DFT results

r²SCAN with HSE06 band edges predicts that a S_i center in Na3AsS3 in P213, no. 198 (remark: further charges may be stable) has a ZPL of the conduction-band-to-defect transition (initial charge state +1) of 2.91 eV, a Franck–Condon shift for electron capture at charge +1 of 0.55 eV, an average phonon energy ⟨ħω⟩ for electron trapping at a defect of charge +1 of 28 meV, a lower bound on the HR factor for electron capture at charge +1 of 19.2, a classical barrier height E_b for radiationless electron capture at defect charge +1 of 2.56 eV and a vertical emission energy for radiative electron capture by the +1 state of 2.36 eV.
r²SCAN with HSE06 band edges predicts that a Co_Sr center in Sr2CN2Cl2 in C2/m, no. 12 (remark: further charges may be stable) has a 0–0 transition energy for hole capture starting from charge state -1 of 3.23 eV, a lattice reorganization energy λ (h⁺ capture, initial q = -1) of 0.76 eV, a ⟨ħω⟩ (h⁺ capture, initial q = -1) of 88 meV, a classical activation barrier to radiationless hole capture at a centre of charge -1 of 2.02 eV, a peak photon energy emitted if hole capture by the -1 charge state is radiative of 2.47 eV and a full width at half maximum of the emission band at room temperature for hole capture at charge -1 of 0.63 eV.
r²SCAN with HSE06 band edges predicts that an Al_Zn center in ZnTiB2O6 in P21/c, no. 14 (remark: further charges may be stable) has a 0–0 transition energy for hole capture starting from charge state 0 of 3.37 eV, a lattice reorganization energy λ (h⁺ capture, initial q = 0) of 0.82 eV, a ⟨ħω⟩ (h⁺ capture, initial q = 0) of 102 meV, a lower bound on the Huang–Rhys factor S for hole capture in charge state 0 of 8.0, a classical activation barrier to radiationless hole capture at a centre of charge 0 of 2.00 eV and a peak photon energy emitted if hole capture by the 0 charge state is radiative of 2.56 eV.
r²SCAN with HSE06 band edges gives a V_Bi center in BiSrO2Br in Cmcm, no. 63 a ZPL of the conduction-band-to-defect transition (initial charge state -2) of 1.88 eV, a Franck–Condon shift for electron capture at charge -2 of 0.89 eV, an average phonon energy ⟨ħω⟩ for electron trapping at a defect of charge -2 of 39 meV, a lower bound on the HR factor for electron capture at charge -2 of 22.8, a classical barrier height E_b for radiationless electron capture at defect charge -2 of 0.28 eV and a vertical emission energy for radiative electron capture by the -2 state of 0.99 eV.
r²SCAN with HSE06 band edges gives a Mg_Lu center in WLu2O6 in P212121, no. 19 (at (0.01, 0.1, 0.47), Wyckoff 4a) a ZPL of the conduction-band-to-defect transition (initial charge state 0) of 3.86 eV, a Franck–Condon shift for electron capture at charge 0 of 1.48 eV, an average phonon energy ⟨ħω⟩ for electron trapping at a defect of charge 0 of 47 meV, a lower bound on the HR factor for electron capture at charge 0 of 31.9, a classical barrier height E_b for radiationless electron capture at defect charge 0 of 0.95 eV and a vertical emission energy for radiative electron capture by the 0 state of 2.38 eV.
r²SCAN with HSE06 band edges predicts that a Sb_Ge center in Zr3GeO8 in I-42m, no. 121 has a 0–0 transition energy for hole capture starting from charge state -1 of 3.80 eV, a lattice reorganization energy λ (h⁺ capture, initial q = -1) of 1.06 eV, a ⟨ħω⟩ (h⁺ capture, initial q = -1) of 68 meV, a lower bound on the Huang–Rhys factor S for hole capture in charge state -1 of 15.5, a classical activation barrier to radiationless hole capture at a centre of charge -1 of 1.78 eV and a peak photon energy emitted if hole capture by the -1 charge state is radiative of 2.74 eV.
r²SCAN with HSE06 band edges predicts that a Cr_Cu center in CuYS2 in Pnma, no. 62 has a ZPL of the conduction-band-to-defect transition (initial charge state +1) of 1.61 eV, a Franck–Condon shift for electron capture at charge +1 of 0.33 eV, an average phonon energy ⟨ħω⟩ for electron trapping at a defect of charge +1 of 32 meV, a lower bound on the HR factor for electron capture at charge +1 of 10.1, a classical barrier height E_b for radiationless electron capture at defect charge +1 of 1.26 eV and a vertical emission energy for radiative electron capture by the +1 state of 1.28 eV.
DD-RSH-CAM gives a H_O center in rutile (TiO2) (remark: further charges may be stable) a 0–0 transition energy for hole capture starting from charge state 0 of 3.13 eV, a lattice reorganization energy λ (h⁺ capture, initial q = 0) of 1.07 eV, a ⟨ħω⟩ (h⁺ capture, initial q = 0) of 91 meV, a lower bound on the Huang–Rhys factor S for hole capture in charge state 0 of 11.8 and a peak photon energy emitted if hole capture by the 0 charge state is radiative of 2.06 eV.
r²SCAN with HSE06 band edges gives a V_Ba center in Y4BaSi5O17 in P21/m, no. 11 a ZPL of the conduction-band-to-defect transition (initial charge state -1) of 4.59 eV, a Franck–Condon shift for electron capture at charge -1 of 1.36 eV, an average phonon energy ⟨ħω⟩ for electron trapping at a defect of charge -1 of 74 meV, a lower bound on the HR factor for electron capture at charge -1 of 18.4, a classical barrier height E_b for radiationless electron capture at defect charge -1 of 1.92 eV and a vertical emission energy for radiative electron capture by the -1 state of 3.23 eV.
r²SCAN+rVV10 with HSE06 band edges gives interstitial Se in ScPSe3S in P-1 (remark: further charges may be stable) a ZPL of the conduction-band-to-defect transition (initial charge state +1) of 1.26 eV, a Franck–Condon shift for electron capture at charge +1 of 0.45 eV, an average phonon energy ⟨ħω⟩ for electron trapping at a defect of charge +1 of 22 meV, a lower bound on the HR factor for electron capture at charge +1 of 20.2, a classical barrier height E_b for radiationless electron capture at defect charge +1 of 0.37 eV and a vertical emission energy for radiative electron capture by the +1 state of 0.82 eV.
DFT-HSE06 gives an Al_i center in cubic Y2O3 a 0–0 transition energy for hole capture starting from charge state +2 of 4.25 eV, a lattice reorganization energy λ (h⁺ capture, initial q = +2) of 1.10 eV, a ⟨ħω⟩ (h⁺ capture, initial q = +2) of 52 meV, a lower bound on the Huang–Rhys factor S for hole capture in charge state +2 of 21.1, a classical activation barrier to radiationless hole capture at a centre of charge +2 of 2.27 eV and a peak photon energy emitted if hole capture by the +2 charge state is radiative of 3.15 eV.
DFT-HSE06 gives a Cr_Al center in YAG (Al5Y3O12) (at (0, 0, 0), Wyckoff 16a) a ZPL of the conduction-band-to-defect transition (initial charge state +1) of 4.67 eV, a Franck–Condon shift for electron capture at charge +1 of 1.11 eV, an average phonon energy ⟨ħω⟩ for electron trapping at a defect of charge +1 of 88 meV, a lower bound on the HR factor for electron capture at charge +1 of 12.7 and a vertical emission energy for radiative electron capture by the +1 state of 3.56 eV.
r²SCAN with HSE06 band edges gives a Si_Al center in AlCuTeS in Cc, no. 9 a 0–0 transition energy for hole capture starting from charge state 0 of 1.56 eV, a lattice reorganization energy λ (h⁺ capture, initial q = 0) of 0.50 eV, a ⟨ħω⟩ (h⁺ capture, initial q = 0) of 26 meV, a lower bound on the Huang–Rhys factor S for hole capture in charge state 0 of 19.2, a classical activation barrier to radiationless hole capture at a centre of charge 0 of 0.56 eV and a peak photon energy emitted if hole capture by the 0 charge state is radiative of 1.06 eV.
r²SCAN with HSE06 band edges predicts that Li vacancy in CsLiCN2 in P2/c (remark: further charges may be stable) has a ZPL of the conduction-band-to-defect transition (initial charge state 0) of 3.14 eV, a Franck–Condon shift for electron capture at charge 0 of 0.80 eV, an average phonon energy ⟨ħω⟩ for electron trapping at a defect of charge 0 of 59 meV, a classical barrier height E_b for radiationless electron capture at defect charge 0 of 1.71 eV, a vertical emission energy for radiative electron capture by the 0 state of 2.34 eV and an emission FWHM at room temperature for electron capture in charge state 0 of 0.57 eV.
r²SCAN+rVV10 with HSE06 band edges predicts that a V_H center in C20H4F10O6 in P21/c, no. 14 (Wyckoff position 4e at (0.15, 0.67, 0.42)) has a 0–0 transition energy for hole capture starting from charge state -1 of 3.83 eV, a lattice reorganization energy λ (h⁺ capture, initial q = -1) of 0.37 eV, a ⟨ħω⟩ (h⁺ capture, initial q = -1) of 120 meV, a classical activation barrier to radiationless hole capture at a centre of charge -1 of 7.96 eV, a peak photon energy emitted if hole capture by the -1 charge state is radiative of 3.46 eV and a full width at half maximum of the emission band at room temperature for hole capture at charge -1 of 0.50 eV.
r²SCAN with HSE06 band edges predicts that a P_Si center in SiC2N4 in Pn-3m, no. 224 (remark: The perfect crystal gains by a distortion that a defect or a carrier set off in another calculation, so it is probably unstable at 0 K, and these numbers are for the undistorted form) has a 0–0 transition energy for hole capture starting from charge state -1 of 3.11 eV, a lattice reorganization energy λ (h⁺ capture, initial q = -1) of 1.43 eV, a ⟨ħω⟩ (h⁺ capture, initial q = -1) of 95 meV, a classical activation barrier to radiationless hole capture at a centre of charge -1 of 0.50 eV, a peak photon energy emitted if hole capture by the -1 charge state is radiative of 1.68 eV and a full width at half maximum of the emission band at room temperature for hole capture at charge -1 of 0.89 eV.
r²SCAN+rVV10 with HSE06 band edges gives a Cl_O center in PdN2O6 in P21/c, no. 14 (Wyckoff position 4e at (0.03, 0.19, 0.21)) a 0–0 transition energy for hole capture starting from charge state -1 of 2.25 eV, a lattice reorganization energy λ (h⁺ capture, initial q = -1) of 0.49 eV and a peak photon energy emitted if hole capture by the -1 charge state is radiative of 1.77 eV.
r²SCAN with HSE06 band edges predicts that an O_Ge center in cubic inverse perovskite Ca3GeO (remark: further charges may be stable) has a ZPL of the conduction-band-to-defect transition (initial charge state +1) of 0.25 eV, a Franck–Condon shift for electron capture at charge +1 of 0.24 eV, an average phonon energy ⟨ħω⟩ for electron trapping at a defect of charge +1 of 34 meV, a lower bound on the HR factor for electron capture at charge +1 of 7.1 and a classical barrier height E_b for radiationless electron capture at defect charge +1 of 0.00 eV.
r²SCAN with HSE06 band edges gives a V_O center in Sn2Al2Ca2O9 in Pbcn, no. 60 (on the 8d position, fractional coordinates 0.01, 0.23, 0.93) (remark: further charges may be stable) a 0–0 transition energy for hole capture starting from charge state 0 of 3.09 eV, a lattice reorganization energy λ (h⁺ capture, initial q = 0) of 1.79 eV, a ⟨ħω⟩ (h⁺ capture, initial q = 0) of 44 meV, a lower bound on the Huang–Rhys factor S for hole capture in charge state 0 of 41.0, a classical activation barrier to radiationless hole capture at a centre of charge 0 of 0.24 eV and a peak photon energy emitted if hole capture by the 0 charge state is radiative of 1.30 eV.
r²SCAN with HSE06 band edges predicts that a Te_i center in Mg3TeO6 in R-3, no. 148 (remark: further charges may be stable) has a 0–0 transition energy for hole capture starting from charge state +3 of 2.86 eV, a lattice reorganization energy λ (h⁺ capture, initial q = +3) of 1.61 eV, a ⟨ħω⟩ (h⁺ capture, initial q = +3) of 59 meV, a lower bound on the Huang–Rhys factor S for hole capture in charge state +3 of 27.2, a classical activation barrier to radiationless hole capture at a centre of charge +3 of 0.24 eV and a peak photon energy emitted if hole capture by the +3 charge state is radiative of 1.25 eV.
r²SCAN with HSE06 band edges predicts that a F_O center in monoclinic double perovskite MoCaSr2O6 (Wyckoff position 4e at (0.36, 0.23, 0.05)) (remark: further charges may be stable) has a 0–0 transition energy for hole capture starting from charge state 0 of 3.04 eV, a lattice reorganization energy λ (h⁺ capture, initial q = 0) of 0.89 eV, a ⟨ħω⟩ (h⁺ capture, initial q = 0) of 79 meV, a lower bound on the Huang–Rhys factor S for hole capture in charge state 0 of 11.3, a classical activation barrier to radiationless hole capture at a centre of charge 0 of 1.30 eV and a peak photon energy emitted if hole capture by the 0 charge state is radiative of 2.15 eV.
r²SCAN with HSE06 band edges predicts that a H_i center in InZn2CuSe4 in I-42m, no. 121 (remark: further charges may be stable) has a 0–0 transition energy for hole capture starting from charge state -1 of 1.13 eV, a lattice reorganization energy λ (h⁺ capture, initial q = -1) of 0.64 eV, a ⟨ħω⟩ (h⁺ capture, initial q = -1) of 9 meV, a lower bound on the Huang–Rhys factor S for hole capture in charge state -1 of 73.4, a classical activation barrier to radiationless hole capture at a centre of charge -1 of 0.09 eV and a peak photon energy emitted if hole capture by the -1 charge state is radiative of 0.49 eV.
r²SCAN with HSE06 band edges gives a F_O center in high-temperature WLa2O6 (at (0, 0.01, 0.54), Wyckoff 2a) (remark: further charges may be stable) a 0–0 transition energy for hole capture starting from charge state 0 of 3.52 eV, a lattice reorganization energy λ (h⁺ capture, initial q = 0) of 1.04 eV, a ⟨ħω⟩ (h⁺ capture, initial q = 0) of 73 meV, a lower bound on the Huang–Rhys factor S for hole capture in charge state 0 of 14.2, a classical activation barrier to radiationless hole capture at a centre of charge 0 of 1.49 eV and a peak photon energy emitted if hole capture by the 0 charge state is radiative of 2.48 eV.
r²SCAN+rVV10 with HSE06 band edges gives a Te_Cd center in ordered CdTe0.2S0.8 in I-4m2, no. 119 (at (0, 0, 0), Wyckoff 2a) (remark: further charges may be stable) a ZPL of the conduction-band-to-defect transition (initial charge state +1) of 1.04 eV, a Franck–Condon shift for electron capture at charge +1 of 0.49 eV, an average phonon energy ⟨ħω⟩ for electron trapping at a defect of charge +1 of 24 meV, a lower bound on the HR factor for electron capture at charge +1 of 20.6, a classical barrier height E_b for radiationless electron capture at defect charge +1 of 0.15 eV and a vertical emission energy for radiative electron capture by the +1 state of 0.54 eV.